Computed values

orthorhombic AgCuSbO4 in Imma, #74 by DFT-r2SCAN → first moment of the normalized phonon density of states 328 cm^-1, Debye temperature from the mean phonon frequency 629 K, largest phonon DOS gap 0 cm^-1, zero-point energy (ZPE) 61.0 meV atom⁻¹, cv at 298 K 0.385 kJ/(kg K)
Sr4CoMn2O9 in P1 by r2SCAN+U → average vibrational frequency of the strontium atoms 142 cm^-1, average vibrational frequency of the cobalt atoms 169 cm^-1, average vibrational frequency of the manganese atoms 349 cm^-1, average vibrational frequency of the oxygen atoms 402 cm^-1
rhombohedral GaSbO3 in R-3, #148 by r2SCAN+rVV10 → average vibrational frequency of the gallium atoms 240 cm^-1, average vibrational frequency of the antimony atoms 175 cm^-1, average vibrational frequency of the oxygen atoms 457 cm^-1
monoclinic Cs2CeBr4Cl2 in C2/m, #12 by r2SCAN+rVV10 → average vibrational frequency of the cesium atoms 49 cm^-1, average vibrational frequency of the cerium atoms 136 cm^-1, average vibrational frequency of the bromine atoms 89 cm^-1, average vibrational frequency of the chlorine atoms 133 cm^-1
tetragonal BeAl2S4 in I-42m, #121 by DFT-r2SCAN → average vibrational frequency of the beryllium atoms 481 cm^-1, average vibrational frequency of the aluminum atoms 333 cm^-1, average vibrational frequency of the sulfur atoms 271 cm^-1
monoclinic SbO(AsO4) in C2/c, #15 by DFT-r2SCAN → average vibrational frequency of the antimony atoms 237 cm^-1, average vibrational frequency of the arsenic atoms 338 cm^-1, average vibrational frequency of the oxygen atoms 478 cm^-1
CrMoF6 in R-3 by r2SCAN+U → average vibrational frequency of the chromium atoms 343 cm^-1, average vibrational frequency of the molybdenum atoms 232 cm^-1, average vibrational frequency of the fluorine atoms 322 cm^-1
Ba4SnP4 in P42/nmc by r2SCAN+rVV10 → average vibrational frequency of the barium atoms 79 cm^-1, average vibrational frequency of the tin atoms 142 cm^-1, average vibrational frequency of the phosphorus atoms 195 cm^-1
monoclinic YCrO4F in C2/m, #12 by DFT-r2SCAN → average vibrational frequency of the yttrium atoms 182 cm^-1, average vibrational frequency of the chromium atoms 461 cm^-1, average vibrational frequency of the oxygen atoms 436 cm^-1, average vibrational frequency of the fluorine atoms 274 cm^-1
hexagonal YPtP in P-6m2, #187 by DFT-r2SCAN → average vibrational frequency of the yttrium atoms 130 cm^-1, average vibrational frequency of the platinum atoms 98 cm^-1, average vibrational frequency of the phosphorus atoms 278 cm^-1
orthorhombic Y4GeO8 in Pnma, #62 by DFT-r2SCAN → average vibrational frequency of the yttrium atoms 196 cm^-1, average vibrational frequency of the germanium atoms 298 cm^-1, average vibrational frequency of the oxygen atoms 428 cm^-1
orthorhombic LiCaAs in Pnma, #62 by DFT-r2SCAN → average vibrational frequency of the lithium atoms 338 cm^-1, average vibrational frequency of the calcium atoms 169 cm^-1, average vibrational frequency of the arsenic atoms 135 cm^-1